[DFT (r2SCAN)] MgLuCu3Ag (space group R3m, #160): conventional cell volume (hexagonal axes) = 288.9 Å³, number of atoms in the cell = 18
[r²SCAN+rVV10] RuAsSe (space group P21/c, #14): conventional cell volume (12 atoms) = 209.9 Å³
[r²SCAN+rVV10] IrPt3 (space group Pm-3m, #221): conventional cell volume (Z = 1) = 59.89 Å³, volume per atom = 14.97 Å³
[PET-OMAD-S (machine-learned potential)] InCu5 (space group Pm, #6): conventional cell volume = 78.21 Å³, number of formula units Z = 1, volume per atom = 13.04 Å³
[rev-vdW-DF2] Ge2SeTe (space group Pmc21, #26): conventional cell volume = 209.0 Å³, number of formula units Z = 2
[DFT (r2SCAN)] BaRuI6 (space group P-1, #2): conventional cell volume (Z = 2) = 671.2 Å³
[DFT (r2SCAN)] InScN2 (space group P3m1, #156): conventional cell volume = 60.05 Å³, number of formula units Z = 1
[revPBE+D3] anatase (titanium(IV) oxide): conventional cell volume (Z = 4) = 136.9 Å³
[DFT-PBEsol] Ga2AsSb (space group P21): conventional cell volume (8 atoms) = 164.2 Å³
[SevenNet-0 (machine-learned potential)] La2Mo2C3 (space group C2/m, #12): conventional cell volume (Z = 2) = 231.3 Å³, volume per atom = 16.52 Å³
[DFT (r2SCAN)] lithium metavanadate (space group Pbcn, #60): conventional cell volume = 472.0 Å³, number of formula units Z = 8
[DFT (r2SCAN)] Nb4Pt5Pd (space group P4/mmm, #123): conventional cell volume (10 atoms) = 159.6 Å³
[hybrid DFT (HSE06)] tellurium(IV) oxide (space group I41/amd, #141): conventional cell volume = 192.4 Å³, number of atoms in the cell = 12
[hybrid DFT (HSE06)] La2AlO3N (space group I4mm, #107): conventional cell volume = 179.8 Å³, number of formula units Z = 2
[MACE-MPA-0 (machine-learned potential)] InGaO3 (space group Cm): conventional cell volume = 249.1 Å³, number of atoms in the cell = 20, volume per atom = 12.45 Å³
[DFT-PBE] LiPtIn2 (space group Fm-3m): conventional cell volume = 290.4 Å³, number of formula units Z = 4
[DFT (r2SCAN)] MgAuZn2 (space group I4/mmm): conventional cell volume = 125.3 Å³, number of formula units Z = 2, volume per atom = 15.67 Å³
[DFT-PBEsol] Nb4Mn4Ni4Zn3Ga (space group P-43m): conventional cell volume = 205.2 Å³, number of formula units Z = 1
[DFT (r2SCAN)] SnGe3O8 (space group C2, #5): conventional cell volume = 367.4 Å³, number of atoms in the cell = 24
[PET-OMAD-S (machine-learned potential)] InGa6P7 (space group R3m, #160): conventional cell volume (hexagonal axes, 42 atoms) = 875.3 Å³
[MACE-MPA-0 (machine-learned potential)] Mn2PtNi9 (space group P4/mmm, #123): conventional cell volume (12 atoms) = 140.4 Å³
[DFT (LDA)] Cd2HgZnTe4 (space group Pmm2): conventional cell volume (8 atoms) = 255.7 Å³, volume per atom = 31.96 Å³
[r²SCAN+rVV10] Sr3C4Te (space group C2/m): conventional cell volume = 372.2 Å³, number of atoms in the cell = 16
[MACE-MPA-0 (machine-learned potential)] titanium orthosilicate (space group Pmma, #51): conventional cell volume = 248.9 Å³, number of formula units Z = 2, volume per atom = 20.74 Å³